Calculated properties

Within r2SCAN+rVV10, KCaIBr2 (Cmcm, orthorhombic) is found to have a field gradient Vzz (Br) of -7.45 ×10²¹ V/m², a field gradient's asymmetry (Br) of 0.45, a quadrupole coupling size (Br) of 55.6 MHz and a highest NQR line (Br) of 28.7 MHz.
ordered Mg0.75Cd0.25CO3 (R32, rhombohedral) was studied in r2SCAN, where its field gradient Vzz (Mg) equals -0.35 ×10²¹ V/m², its field gradient's asymmetry (Mg) equals 0.39, its quadrupole coupling size (Mg) equals 1.67 MHz, its highest NQR line (Mg) equals 0.488 MHz, its field gradient Vzz (Cd) equals -3.35 ×10²¹ V/m² and its field gradient's asymmetry (Cd) equals 0.00.
Within r2SCAN, Mg3NiRu2Sn3 (P-62m, hexagonal) is found to have a field gradient Vzz (Sn) of 11.1 ×10²¹ V/m² and a field gradient's asymmetry (Sn) of 0.02.
SrNiPd2Ga4 (R-3m, rhombohedral) was studied in r2SCAN, where its field gradient Vzz (Sr) equals 0.53 ×10²¹ V/m², its field gradient's asymmetry (Sr) equals 0.00, its quadrupole coupling size (Sr) equals 3.91 MHz and its highest NQR line (Sr) equals 0.652 MHz.
Within r2SCAN+rVV10, TlInGe2Br8 (P-1, triclinic) is found to have a field gradient Vzz (Ge) of -11.5 ×10²¹ V/m², a field gradient's asymmetry (Ge) of 0.26, a quadrupole coupling size (Ge) of 54.6 MHz and a highest NQR line (Ge) of 9.05 MHz.
Within r2SCAN, Er3FeSi3 (C2/m, monoclinic) is found to have a field gradient Vzz (Fe) of -2.76 ×10²¹ V/m² and a field gradient's asymmetry (Fe) of 0.59.
Co2VIn (P4/mmm, tetragonal) was studied in r2SCAN, where its field gradient Vzz (Co) equals -3.44 ×10²¹ V/m², its field gradient's asymmetry (Co) equals 0.00, its quadrupole coupling size (Co) equals 35.0 MHz, its highest NQR line (Co) equals 7.49 MHz, its field gradient Vzz (V) equals 2.80 ×10²¹ V/m² and its field gradient's asymmetry (V) equals 0.00.
Within r2SCAN, ordered Zr2Ga0.5Al0.5C (P-6m2, hexagonal) is found to have a field gradient Vzz (Ga) of -17.5 ×10²¹ V/m², a field gradient's asymmetry (Ga) of 0.00, a quadrupole coupling size (Ga) of 72.5 MHz, a highest NQR line (Ga) of 36.2 MHz, a field gradient Vzz (Al) of -5.37 ×10²¹ V/m² and a field gradient's asymmetry (Al) of 0.00.
Within r2SCAN+rVV10, Y2SnI2 (R-3m, rhombohedral) is found to have a field gradient Vzz (Y) of 0.44 ×10²¹ V/m², a field gradient's asymmetry (Y) of 0.00, a field gradient Vzz (Sn) of -0.33 ×10²¹ V/m², a field gradient's asymmetry (Sn) of 0.00, a field gradient Vzz (I) of -2.45 ×10²¹ V/m² and a field gradient's asymmetry (I) of 0.00.
Within r2SCAN, HoAsO4 (I41/amd) is found to have a field gradient Vzz (As) of -3.68 ×10²¹ V/m², a field gradient's asymmetry (As) of 0.00, a quadrupole coupling size (As) of 27.7 MHz, a highest NQR line (As) of 13.9 MHz, a field gradient Vzz (O) of 12.7 ×10²¹ V/m² and a field gradient's asymmetry (O) of 0.10.
Within r2SCAN, MnRhIr2 (I-4m2, tetragonal) is found to have a field gradient Vzz (Mn) of -0.34 ×10²¹ V/m², a field gradient's asymmetry (Mn) of 0.00, a quadrupole coupling size (Mn) of 2.74 MHz, a highest NQR line (Mn) of 0.821 MHz, a field gradient Vzz (Rh) of 2.09 ×10²¹ V/m² and a field gradient's asymmetry (Rh) of 0.00.
ScCu4Sn (F-43m, cubic) was studied in r2SCAN, where its field gradient Vzz (Sc) equals 0.00 ×10²¹ V/m², its field gradient Vzz (Cu) equals -5.66 ×10²¹ V/m², its field gradient's asymmetry (Cu) equals 0.00, its quadrupole coupling size (Cu) equals 30.1 MHz, its highest NQR line (Cu) equals 15.0 MHz and its field gradient Vzz (Sn) equals 0.00 ×10²¹ V/m².
Within r2SCAN, Sr2CaPt9 (R-3m, rhombohedral) is found to have a field gradient Vzz (Sr) of 0.21 ×10²¹ V/m², a field gradient's asymmetry (Sr) of 0.00, a quadrupole coupling size (Sr) of 1.58 MHz, a highest NQR line (Sr) of 0.263 MHz, a field gradient Vzz (Ca) of 3.59 ×10²¹ V/m² and a field gradient's asymmetry (Ca) of 0.00.
Within r2SCAN, SrMgOsO6 (P312, trigonal) is found to have a field gradient Vzz (Sr) of -1.99 ×10²¹ V/m², a field gradient's asymmetry (Sr) of 0.00, a quadrupole coupling size (Sr) of 14.7 MHz, a highest NQR line (Sr) of 2.45 MHz, a field gradient Vzz (Mg) of 0.094 ×10²¹ V/m² and a field gradient's asymmetry (Mg) of 0.00.
Within r2SCAN+rVV10, Na2BaCeCl8 (P2/m, monoclinic) is found to have a field gradient Vzz (Na) of 0.46 ×10²¹ V/m², a field gradient's asymmetry (Na) of 0.02, a quadrupole coupling size (Na) of 1.16 MHz, a highest NQR line (Na) of 0.579 MHz, a field gradient Vzz (Ba) of -7.27 ×10²¹ V/m² and a field gradient's asymmetry (Ba) of 0.98.
Ra3MgTaNbO9 (P3m1, trigonal) was studied in r2SCAN, where its field gradient Vzz (Mg) equals -0.103 ×10²¹ V/m², its field gradient's asymmetry (Mg) equals 0.00, its quadrupole coupling size (Mg) equals 0.497 MHz, its highest NQR line (Mg) equals 0.149 MHz, its field gradient Vzz (Ta) equals 2.67 ×10²¹ V/m² and its field gradient's asymmetry (Ta) equals 0.00.